First-principles data

r²SCAN with spin–orbit coupling gives C8H32Mg2N2O24 (P-1) a r2SCAN gap with the coupling of 3.09 eV.

r²SCAN with spin–orbit coupling gives GaCd2LiO4 (I-4) a r2SCAN gap with the coupling of 1.53 eV.

r²SCAN with spin–orbit coupling gives C10H13NO2S (P-1) a r2SCAN gap with the coupling of 4.19 eV.

r²SCAN with spin–orbit coupling gives ZnBi2O4 (C2/m) a r2SCAN gap with the coupling of 2.14 eV.

r²SCAN with spin–orbit coupling gives Li4Mo5O17 (P-1) a r2SCAN gap with the coupling of 3.46 eV.

r²SCAN with spin–orbit coupling predicts that TiRb2Sb2Se6 (C2/m) has a r2SCAN gap with the coupling of 0.60 eV.

r²SCAN with spin–orbit coupling predicts that Sn2Cs3I2Br5 (I4/mmm) has a r2SCAN gap with the coupling of 0.86 eV.

r²SCAN with spin–orbit coupling predicts that ordered BaI0.5Cl1.5 (P-4m2) has a r2SCAN gap with the coupling of 4.64 eV.

r²SCAN with spin–orbit coupling predicts that TiAl4O8 (C2/m) has a r2SCAN gap with the coupling of 2.90 eV.

Measurements on AgAlSe2 (chalcopyrite, I-42d) find a band gap of 2.55 eV. r²SCAN with spin–orbit coupling gives silver aluminum selenide (AgAlSe2) (P42/m) a r2SCAN gap with the coupling of 2.73 eV.

r²SCAN with spin–orbit coupling gives C15H18NOP (P21) a r2SCAN gap with the coupling of 3.33 eV.

r²SCAN with spin–orbit coupling gives CdTlSbCl6 (P312) a r2SCAN gap with the coupling of 3.02 eV.

r²SCAN with spin–orbit coupling gives ScSbO4 (Cmmm) a r2SCAN gap with the coupling of 2.36 eV.

r²SCAN with spin–orbit coupling gives YCuSnTe2Se (Cmcm) a r2SCAN gap with the coupling of 0.92 eV.

r²SCAN with spin–orbit coupling predicts that Ba2GeS4 (Ama2) has a r2SCAN gap with the coupling of 3.00 eV.

r²SCAN with spin–orbit coupling predicts that K2Pb2Ti2O7 (P-3) has a r2SCAN gap with the coupling of 3.44 eV.